Computed values

In2AgLa in I4/mmm, no. 139 by DFT-r2SCAN → electron occupation of the 5s subshell per indium atom 1.2, occupied In 5s band center relative to the Fermi level -5.15 eV, electron occupation of the 5p subshell per indium atom 1.9, occupied In 5p band center relative to the Fermi level -2.16 eV
Pd2Ni13 in P-1, no. 2 by DFT-r2SCAN → electron occupation of the 3d subshell per nickel atom 8.8, occupied Ni 3d band center relative to the Fermi level -2.24 eV, electron occupation of the 4d subshell per palladium atom 9.3, occupied Pd 4d band center relative to the Fermi level -3.42 eV
Cu3La2Ge in Fmmm, no. 69 by DFT-r2SCAN → electron occupation of the 5d subshell per lanthanum atom 2.2, occupied La 5d band center relative to the Fermi level -2.21 eV, electron occupation of the 4f subshell per lanthanum atom 0.2, occupied La 4f band center relative to the Fermi level -1.70 eV, electron occupation of the 3d subshell per copper atom 9.7, occupied Cu 3d band center relative to the Fermi level -3.11 eV
YRuZn2 in P21/m by DFT-r2SCAN → electron occupation of the 4d subshell per yttrium atom 2.4, occupied Y 4d band center relative to the Fermi level -2.29 eV, electron occupation of the 4d subshell per ruthenium atom 7.9, occupied Ru 4d band center relative to the Fermi level -1.78 eV, electron occupation of the 3d subshell per zinc atom 9.9, occupied Zn 3d band center relative to the Fermi level -7.19 eV
Ti3Rh2Ga3 in P-62m by DFT-r2SCAN → electron occupation of the 3d subshell per titanium atom 2.8, occupied Ti 3d band center relative to the Fermi level -2.26 eV, electron occupation of the 4d subshell per rhodium atom 8.3, occupied Rh 4d band center relative to the Fermi level -3.50 eV, electron occupation of the 4s subshell per gallium atom 1.1, occupied Ga 4s band center relative to the Fermi level -6.70 eV
Nb3MnMg4N8 in R-3m, no. 166 by DFT-r2SCAN → electron occupation of the 3d subshell per manganese atom 5.2, occupied Mn 3d band center relative to the Fermi level -3.57 eV, electron occupation of the 4d subshell per niobium atom 3.1, occupied Nb 4d band center relative to the Fermi level -4.95 eV, electron occupation of the 2p subshell per nitrogen atom 4.5, occupied N 2p band center relative to the Fermi level -4.44 eV
SnAlRu2 in P4/mmm, no. 123 by DFT-r2SCAN → electron occupation of the 5p subshell per tin atom 2.4, occupied Sn 5p band center relative to the Fermi level -4.48 eV
α-MoSi2 in I4/mmm, no. 139 by DFT-r2SCAN → electron occupation of the 4d subshell per molybdenum atom 5.7, occupied Mo 4d band center relative to the Fermi level -3.11 eV, electron occupation of the 3p subshell per silicon atom 2.6, occupied Si 3p band center relative to the Fermi level -4.79 eV